SnLiBr3 [R3c, No. 161] by r²SCAN -> crystallographic density Dx 4.00 g/cm^3, energy relative to competing phases 16 meV/atom, cohesive energy Ec 2.95 eV per atom
NiAs-type TiAs [P63/mmc, No. 194] by r²SCAN -> crystallographic density Dx 5.78 g/cm^3, energy relative to competing phases 7 meV/atom, cohesive energy Ec 4.83 eV per atom, N(EF) 0.80 per eV per atom
Cs2NaCrCl6 [Fm-3m] by r2SCAN+rVV10 -> crystallographic density Dx 3.46 g/cm^3, energy relative to competing phases -16 meV/atom, cohesive energy Ec 3.52 eV per atom
NpB12 [Fm-3m, No. 225] by r²SCAN -> crystallographic density Dx 5.81 g/cm^3, energy relative to competing phases -11 meV/atom, cohesive energy Ec 6.31 eV per atom, N(EF) 0.28 per eV per atom